Simulation summary

formula & symmetry & system & theory & remark & result \\
\hline
La2RhCu3Ge4 & P-4m2 & - & r2SCAN meta-GGA & - & average Bader volume per La atom 21.3 Å3; average Bader volume per Rh atom 19.8 Å3; average Bader volume per Cu atom 14.8 Å3; average Bader volume per Ge atom 19.0 Å3 \\
Zn$_2$Mn$_3$O$_8$ & #186 & - & r2SCAN+U & - & average partial charge on zinc by Bader partitioning 1.40 e; average partial charge on manganese by Bader partitioning 2.00 e; average partial charge on oxygen by Bader partitioning -1.10 e \\
ordered Mo$_3$Ge$_{0.5}$Si$_{0.5}$ & #200 & - & r2SCAN meta-GGA & - & 4d-projected electron count per Mo site in the occupied bands 5.3; DOS-weighted average of E − E$_F$ over occupied Mo 4d states -3.13 eV; 4s-projected electron count per Ge site in the occupied bands 1.2; DOS-weighted average of E − E$_F$ over occupied Ge 4s states -10.44 eV; 4p-projected electron count per Ge site in the occupied bands 2.9; DOS-weighted average of E − E$_F$ over occupied Ge 4p states -4.53 eV \\
Ge8S3Se5 & P1 & neutral Ge vacancy (site 1 of 6), 32-atom cell, from the pure elements & optB86b-vdW & doubtful: it includes the strain energy of another functional's geometry & ΔE$_f$ 1.71 eV \\
Ca$_2$In$_2$Bi$_3$ & #12 & - & r2SCAN+rVV10 & - & calculated band-gap energy (incl. SOC) 0.00 eV \\
AgAlSnTe4 & I-4 & at 300 K & r2SCAN+rVV10 & - & 50% thermal conductivity accumulation frequency 26 1/cm; 90% thermal conductivity accumulation frequency 46 1/cm \\
Sr$_3$Cu$_4$Ga$_2$ & #12 & - & r2SCAN meta-GGA & - & interband part of Im ε(ω) at a photon energy of 0.5 eV 64; interband part of Im ε(ω) at a photon energy of 0.75 eV 41; interband part of Im ε(ω) at a photon energy of 1 eV 35; interband part of Im ε(ω) at a photon energy of 1.25 eV 29; interband part of Im ε(ω) at a photon energy of 1.5 eV 19; interband part of Im ε(ω) at a photon energy of 2 eV 13 \\
CaAg$_3$Ni$_4$O$_{12}$ & #204 & - & r2SCAN+U & - & single-crystal elastic constant C11 297 GPa; single-crystal elastic constant C12 121 GPa; single-crystal elastic constant C44 92.5 GPa \\
La$_6$PdGa$_3$ & #58 & - & r2SCAN meta-GGA & - & average partial charge on lanthanum by Bader partitioning 1.09 e; average partial charge on palladium by Bader partitioning -1.74 e; average partial charge on gallium by Bader partitioning -1.60 e \\
La$_2$OTe$_2$ & #72 & - & HSE06 + spin-orbit coupling & - & S (undoped, 300 K) -39 uV/K; S (undoped, 600 K) -62 uV/K; S (undoped, 900 K) -72 uV/K \\
WNb2Cr2N5 & Imm2 & - & DFT (PBEsol) & - & density of states within about 0.2 eV of the Fermi energy 0.408 states/eV per atom; spin polarisation of the electronic states near the Fermi level 6.13 %; largest on-site spin moment 2.139 μB \\
RbAgPS$_3$ & #12 & - & HSE06 hybrid DFT & - & calculated direct gap E$_g$^dir 2.76 eV; calculated band-gap energy (incl. SOC) 2.71 eV \\
Sc$_2$RuC$_2$ & #127 & - & r2SCAN meta-GGA & - & reflectivity at 450 nm 46 %; reflectivity at 550 nm 49 %; reflectivity at 633 nm 52 %; reflectivity at 650 nm 52 % \\
Ta$_3$V$_2$Mo$_3$ & #71 & - & r2SCAN meta-GGA & - & calculated energy band gap 0.00 eV \\
YScO$_4$ & #8 & +1% (010) biaxial strain & HSE06+BSE & - & E$_B$ of the lowest-lying direct exciton 1.215 eV; optical gap (lowest bright exciton) 4.222 eV; refractive index at λ = 589 nm from the Bethe–Salpeter equation 2.113 \\
TiIn$_2$ & #123 & - & r2SCAN meta-GGA & - & reflectivity at 450 nm 49 %; reflectivity at 550 nm 49 %; reflectivity at 633 nm 46 %; reflectivity at 650 nm 46 % \\